| Compound | Space group | Theory | κl,avg (300 K, phonon BTE, r2SCAN) [W/(m K)] | Minimum over directions of the lattice thermal conductivity κl at room temperature from r2SCAN Boltzmann transport [W/(m K)] | r2SCAN BTE coherent share of κ_lat at room temperature [%] | Mean fractional phonon linewidth ⟨Γ/ω⟩ at room temperature from vdW-corrected r²SCAN [%] | Lattice thermal conductivity anisotropy κ_max/κ_min at room temperature (dispersion-corrected r2SCAN) |
|---|---|---|---|---|---|---|---|
| SmSI | R-3m | Boltzmann equation in r2SCAN+rVV10 | 2.20 | 0.73 | 3 | 1.7 | 4.0 |